Simulation summary

amorphous Ge31Sb30Se34S5 by r2SCAN+rVV10 (remark: a learned potential made the glass; its conductivities tend to be high) -> Cahill-Pohl minimum thermal conductivity at room temperature 0.33 W m-1 K-1, Cahill–Pohl κ$_{min}$(T → ∞) 0.34 W m-1 K-1, compressional wave velocity 2.69 km/s, shear wave velocity 1.48 km/s
Ga2P3O9F3 in P63/m, at 300 K by r2SCAN -> frequency at which the normalised accumulated lattice thermal conductivity reaches 50% 48 cm^-1
tetragonal CuCd$_6$InO$_8$ in P$\bar{4}$2m, No. 111, Na-on-Cd substitution ($\mathrm{Na_{Cd}}$) (site 3 of 3), 1/12 substitution by r2SCAN -> lattice parameter a 5.020 Å, c-axis lattice parameter 9.923 Å, ⟨d⟩ from the doped site to its 4 NNs 2.301 Å, relative variation of the volume per atom 0.520 %
YScO3 in P63/mmc by r2SCAN -> bulk modulus B$_0$ 165 GPa